{"formula": "Ba2ScCrN4", "sg": "P-1, triclinic", "xc": "DFT (r2SCAN)", "energy above competing phases [meV/atom]": 116, "cohesive energy [eV/atom]": 5.06}
{"formula": "SrFeSi2O6", "sg": "P21/c, monoclinic", "xc": "r2SCAN+U", "density [g/cm³]": 4.15, "energy above competing phases [meV/atom]": -3}
{"formula": "Pd8S", "sg": "R-3m", "xc": "DFT (r2SCAN)", "energy of formation [eV/atom]": -0.04}
{"formula": "C8H13NO3S", "sg": "P21, monoclinic", "xc": "hybrid DFT (HSE06)", "calculated least direct gap [eV]": 5.25, "calculated band gap with spin-orbit coupling [eV]": 5.22}
{"formula": "diamond-cubic Ge", "case": "Zn_Ge", "xc": "r2SCAN with HSE06 band edges", "remark": "further charges may be stable", "unpaired electrons (charge -1)": 1, "unpaired electrons (charge -2)": 0.00}
{"formula": "sulphotsumoite (Bi3Te2S)", "case": "v_Te^×, Te-rich chemical potential, lattice site 2c, frac. coords. [0, 0, 0.35]", "xc": "r2SCAN+rVV10", "unrelaxed formation energy [eV]": 1.98, "change of net moment [μB]": 0.0}
{"formula": "ScHfTe4", "sg": "P2/m, monoclinic", "xc": "r2SCAN+rVV10", "bulk modulus [GPa]": 30}
{"formula": "NaBr·2H2O", "sg": "P21/c", "case": "interstitial H, in the growth that favours it most", "xc": "r2SCAN+rVV10 with HSE06 band edges", "formation energy with Fermi level at valence band top (charge +1) [eV]": -1.07, "formation energy with Fermi level at valence band top (charge -1) [eV]": 5.74}
{"formula": "Gd4HfN5", "sg": "R-3m, rhombohedral", "case": "O as a dilute alloying solute", "xc": "DFT (r2SCAN)", "heat of solution of O on N's site [eV]": -6.70, "heat of solution of O on N's site at saturation [eV]": -0.06, "change of volume by one atom of O on N's site [Å³]": -1.7}
{"formula": "ScNiP", "sg": "Pnma, orthorhombic", "xc": "r2SCAN + SOC", "remark": "The undoped crystal's own electrons and holes change the coefficient by 10 μV/K or more up to 10²⁰ per cm³ at 300 K, up to 10²⁰ at 600 K and up to 10²¹ at 900 K, and the second set's often at heavier doping and lower temperature too. Those values, of which some even have their sign reversed, hang on the overlap, and on giving electrons and holes the same relaxation time. r2SCAN can close a real gap. HSE06 gives these bands no gap", "undoped conductivity over relaxation time (c, 300 K) [×10¹⁸ per Ω m s]": 7.7, "undoped conductivity over relaxation time (c, 600 K) [×10¹⁸ per Ω m s]": 13, "undoped conductivity over relaxation time (c, 900 K) [×10¹⁸ per Ω m s]": 20}
{"formula": "Pm32PN31", "sg": "Cm", "xc": "hybrid DFT (HSE06)", "remark": "4f levels left out", "calculated band gap [eV]": 0.74}
{"formula": "Pt3Sn2OsTe6 (0001) surface", "sg": "P-3m1, trigonal", "xc": "r2SCAN+rVV10", "work function [eV]": 4.69}